We ran optB88-vdW on CdK3B5O10 [P2_1/c] and found that its conventional cell volume is 1024 Å³, its number of formula units Z is 4 and its volume per atom is 13.48 Å³.

We ran DFT-r2SCAN on Pb4Cd3Te2SSe4 [Cm] and found that its unit cell volume is 804.4 Å³ and its number of atoms in the cell is 28.

We ran DFT-r2SCAN on CaNbPd6 [P4/mmm] and found that its unit cell volume (8 atoms) is 129.0 Å³ and its volume per atom is 16.12 Å³.

When Zn4STe3 [Cm] is calculated with PET-OMat-S (machine-learned potential), the volume of the conventional unit cell is 432.4 Å³, the number of formula units Z is 2 and the volume per atom is 27.03 Å³.

When Cs3FCl2 [P-3m1] is calculated with DFT-r2SCAN, the conventional cell volume is 221.1 Å³ and the number of formula units Z is 1.

When the Pd-In compound Pd3In [Pmmn] is calculated with DFT-r2SCAN, the unit-cell volume is 127.9 Å³ and the number of formula units Z is 2.

We ran MACE-MPA-0 (machine-learned potential) on the Ag-Ni-Sn compound Ag3Ni3Sn2 [P-4m2] and found that its conventional cell volume (8 atoms) is 127.2 Å³.

When strontium iridium hydride (Sr2IrH5) [I4mm] is calculated with DFT-PBEsol, the cell volume is 216.3 Å³ and the number of formula units Z is 2.

We ran PET-OMat-S (machine-learned potential) on the Ag-In compound Ag3In [Fmmm] and found that its cell volume is 304.8 Å³ and its number of formula units Z is 4.

When Al3GaP2As2 [Pm] is calculated with GFN1-xTB (tight binding), the conventional cell volume (8 atoms) is 174.2 Å³.

When Ga2PAs [P3m1] is calculated with SevenNet-0 (machine-learned potential), the unit cell volume is 177.9 Å³ and the number of formula units Z is 2.

When Be2HF3 [C2] is calculated with DFT-r2SCAN, the unit cell volume is 138.0 Å³, the number of atoms in the cell is 12 and the volume per atom is 11.50 Å³.

When the W-Ag compound W4Ag [I4/mmm] is calculated with DFT-PBEsol, the unit cell volume (Z = 2) is 159.9 Å³.

We ran r2SCAN+U on lithium calcium cobalt fluoride (LiCaCoF6) [C2/c] and found that its volume of the unit cell (36 atoms) is 438.1 Å³ and its volume per atom is 12.17 Å³.

When Ba5Ge3H [I4/mcm] is calculated with PBE+D3(BJ), the cell volume (Z = 4) is 1213 Å³ and the volume per atom is 33.70 Å³.

When indium gallium aluminum nitride (InGaAl4N6) [Cm] is calculated with DFT-PBEsol, the unit-cell volume (Z = 2) is 273.1 Å³.